Calculated properties

At the r²SCAN+U level, Ca2NiMnO6 (P312) shows an energy above the convex hull of 23 meV/atom and a ρ of 3.87 g/cm³. At the r2SCAN level, BaSrH2Se (Cmcm) shows an energy above the convex hull of 39 meV/atom, an energy of cohesion of 3.52 eV/atom and a ρ of 4.27 g/cm³. At the r2SCAN level, Cs3Mn2H9 (P63/mmc) shows an energy above the convex hull of 0.0 meV/atom, an energy of cohesion of 2.33 eV/atom and a ρ of 3.13 g/cm³. At the r2SCAN level, GaIrSe3 (Pnma) shows an energy above the convex hull of 0.0 meV/atom, an energy of cohesion of 4.05 eV/atom, a ρ of 6.74 g/cm³ and a formation energy with SOC of -0.539 eV/atom.